Computed values

Task: estimate the r²SCAN+D3 result for glassy As23Sb12Se4.9Si16Te44.1 (remark: a learned potential made the glass).
Answer: calculated band gap excluding tail states 1.258 eV

Task: estimate the r²SCAN+D3 result for glassy Ge5Sb15Se25.6Te54.4 (remark: a learned potential made the glass).
Answer: calculated band gap excluding tail states 0.994 eV